Simulation summary

## K2ScPuS4 (potassium scandium plutonium sulfide) (P2/m, No. 10)
r²SCAN+rVV10 results
spacing between the uppermost valence band and the next one of like spin: 0.17 eV

## CuAuGa2O4 (copper gold gallium oxide) (P-6m2, No. 187), Si substitutional on Ga (Si(Ga)), in the growth that favours it most
r²SCAN with HSE06 band edges results
remark: further charges may be stable
energy of formation for net charge +1 with the electron chemical potential at the VBM: 1.11 eV
energy of formation for net charge 0 with the electron chemical potential at the VBM: 2.55 eV

## Ta(110) deposited on BaO-terminated cubic perovskite-type BaZrO3(001)
r²SCAN+rVV10 results
remark: this method failed a lab check: a work of adhesion's change between two substrates
interfacial cleavage energy: 1.08 J/m2
effective work of adhesion min(W_sep, 2γ_metal): 1.08 J/m2
contact angle θ: 128 deg

## Pt5Cu intermetallic (Cmmm, No. 65)
EAM (force field) results
K_0: 275 GPa

## Na2PdF5 (sodium palladium fluoride) (C2/m, No. 12)
HSE results
largest magnitude of the magnetisation integrated over one Pd-centred atomic sphere: 0.56 Bohr magnetons

## TaSi2C3 (P3m1, No. 156), +1% uniaxial strain along [0001]
r²SCAN results
mean transverse strain ε_trans: -0.171 %

## CsMnFe2Br8 (cesium manganese iron bromide) (Cm, No. 8)
r²SCAN+U+rVV10 results
average volume per atom: 33 Å³/atom

## cobalt arsenide sulfide (CoAsS) (Pmn21, No. 31)
r²SCAN + spin-orbit coupling results
remark: The undoped crystal's own electrons and holes change the coefficient by 10 μV/K or more up to 10¹⁹ per cm³ at 300 K, up to 10²⁰ at 600 K and up to 10²⁰ at 900 K, and the second set's often at heavier doping and lower temperature too. Those values hang on the gap, and on giving electrons and holes the same relaxation time. r2SCAN usually makes a gap too narrow. HSE06 gives these bands a gap of 0.78 eV
Seebeck coefficient at zero doping and T = 300 K: 72 μV/K
Seebeck coefficient at zero doping and T = 600 K: 36 μV/K
Seebeck coefficient at zero doping and T = 900 K: 15 μV/K

## Ni2PtP (nickel platinum phosphide) (Cmcm, No. 63)
r²SCAN results
PDOS(E_F) of nickel 3d orbitals per eV per atom of Ni: 0.44
PDOS(E_F) of platinum 5d orbitals per eV per atom of Pt: 0.22
PDOS(E_F) of phosphorus 3p orbitals per eV per atom of P: 0.21

## C2/c Bi2Se3O10(100) on Pnma BiCuS2(100)
r²SCAN+rVV10 results
work of separation (WoS): 0.33 J/m2
shortest interatomic distance across the interface: 2.32 Å
dipole-induced potential shift at the interface: 1.00 eV

## Zr4Ni5Pt3Sn4 intermetallic (P-43m, No. 215)
GGA-PBEsol results
average volume per atom: 16 Å³/atom

## GaAsSeS3 (P1, No. 1)
r²SCAN+rVV10 results
phonon contribution to the Helmholtz free energy (T = 50 K): 38 meV per atom
phonon contribution to the Helmholtz free energy (T = 100 K): 34 meV per atom
phonon contribution to the Helmholtz free energy (T = 200 K): 17 meV per atom
phonon contribution to the Helmholtz free energy (T = 298 K): -11 meV per atom
phonon contribution to the Helmholtz free energy (T = 600 K): -138 meV per atom
phonon contribution to the Helmholtz free energy (T = 1000 K): -364 meV per atom

## TlNbO4 (thallium niobium oxide) (P2/c, No. 13), on the lattice of InNbO4
r²SCAN results
remark: doubtful
reciprocal of the direction-averaged inverse hole effective mass: 1.415 m_e

## Ti4RhN2 (titanium rhodium nitride) (Cmcm, No. 63)
r²SCAN results
real permittivity ε′ at 633 nm: -3.5
dielectric loss factor ε″ at 633 nm wavelength: 20

## K3CeSc3Se8 (potassium cerium scandium selenide) (R-3m, No. 166)
r²SCAN+rVV10 results
V_zz(K): -1.69 ×10²¹ V/m²
η of the EFG at K: 0.54
size of the K NMR quadrupolar coupling C_Q: 2.47 MHz
max. NQR freq. (K): 1.29 MHz
V_zz(Ce): 5.65 ×10²¹ V/m²
η of the EFG at Ce: 0.00

## Gd5V2O12 (gadolinium vanadium oxide) (C2, No. 5)
r²SCAN+U and HSE06 results
highest LO frequency of the IR-active modes: 775 cm⁻¹

## Al2Ti5N3 (R-3m), (0001) surface, ending in Ti over N and Ti
r²SCAN results
work function φ: 4.8 eV

## Gd2SiBr2 (P-3m1, No. 164)
r²SCAN+rVV10 results
electron mass m* in the basal (ab) plane: 0.25 m_e
electron mass parallel to the c-axis: 1.2 m_e

## CoAuAgSn2 intermetallic (P3m1, No. 156), (11-20) surface, 8.7 Å film
r²SCAN results
density of electronic states g(E) within roughly 0.2 eV on either side of the Fermi level: 0.416 states/eV per atom
spin polarization P close to the Fermi level: -2.84 %
maximum spin magnetic moment on a single atom: 1.861 Bohr magnetons

## SnW3Se5Te3 (P3m1)
rVV10 results
density: 7.969 g/cc
avg. NN distance r_NN: 2.723 Å
a-axis lattice constant: 3.501 Å
cell parameter along the c axis: 28.42 Å
average distance from the Sn site to its 6 nearest neighbors: 3.107 Å

## Ni3S2(10-11) deposited on Mg3P2(100)
r²SCAN+rVV10 results
shortest interatomic distance across the interface: 2.18 Å
dipole-induced potential shift at the interface: 0.613 eV

## IrCu2Ag intermetallic (P4mm, No. 99)
r²SCAN results
total magnetic moment per atom: 0.0 Bohr magnetons per atom

## ordered ScAs0.5P0.5 (P63/mmc, No. 194)
r²SCAN results
P 3p-band center vs. E_F (occupied states): -2.84 eV

## ZrPtS4 (Cm)
rVV10 results
remark: without LO-TO splitting
top zone-centre optical mode: 339 cm⁻¹